crystal; space group; system; theory; remark; result
GaPSe2S2; P1; for T = 600 K; r2SCAN+rVV10; -; "lattice thermal conductivity along the a axis 2.2 W/m-K; b-direction phonon thermal conductivity k_ph 2.1 W/m-K; phonon thermal conductivity parallel to c 2.7 W/m-K"
ordered Sr0.5Ca0.5O; P-3m1; 3/3 superlattice; rigid-ion Morse (force field); -; atomic volume 15.2 Å3/atom
ThCu5In; Pnma; -; r2SCAN meta-GGA; -; "closest Cu–Cu contact distance 2.49 Å; minimum copper–indium bond distance d_min 2.68 Å; minimum thorium–copper bond distance d_min 2.90 Å"
ScMn3B2; P6/mmm; -; r2SCAN meta-GGA; -; "V_zz at the Sc nucleus -0.64 ×10²¹ V/m²; asymmetry parameter of the electric field gradient at Sc 0.00; magnitude of the Sc quadrupole coupling constant 3.39 MHz; frequency of the uppermost Sc NQR line 0.726 MHz; V_zz at the Mn nucleus -6.93 ×10²¹ V/m²; asymmetry parameter of the electric field gradient at Mn 0.09"
W5MoCr4; P4/mmm; -; r2SCAN meta-GGA; -; "Cr spin moment magnitude (with SOC) 0.09 Bohr magnetons; net spin magnetic moment including spin–orbit interaction 0.16 μB per formula unit"
CaAu4In2Sn; R-3m; -; HSE03; -; electronic density of states near the Fermi level (within about 0.2 eV) 0.329 states/eV per atom
Na2RuBr6; P21/c; -; r2SCAN+rVV10; -; spacing between the uppermost valence band and the next one of like spin 0.00 eV
NbGe6; Cmcm; -; r2SCAN meta-GGA; -; atomic volume 20.0 Å3/atom
NiSn2; Fm-3m; neutral native Ni interstitial, nickel-rich, 24 atoms/cell; GGA-PBEsol; -; ΔE_f 1.07 eV
Y7OsBr12; R-3; -; r2SCAN+rVV10; -; "PDOS(E_F) of yttrium 4d orbitals per eV per atom of Y 0.43; PDOS(E_F) of osmium 5d orbitals per eV per atom of Os 0.028; PDOS(E_F) of bromine 4p orbitals per eV per atom of Br 0.019"
amorphous La38Zr25Al19Hf18 oxynitride with 34% N; -; -; r2SCAN with HSE06's shift; a learned potential made the glass; "computed Tauc optical gap 3.532 eV; real part of the refractive index at 633 nm 2.246"
La2Ir3ZnSn4; P-4m2; iridium-193 Mössbauer spectra; r2SCAN meta-GGA; -; mean IS (vs. metallic Ir) -0.04 mm/s